nickelphosphide (Ni3P) by r²SCAN → reflectance (450 nm) 47 %, reflectance (550 nm) 54 %, reflectance (633 nm) 54 %, reflectance (650 nm) 55 %
Li4Sr2PbSn in Pmm2 by r²SCAN → reflectance (450 nm) 54 %, reflectance (550 nm) 54 %, reflectance (633 nm) 56 %, reflectance (650 nm) 55 %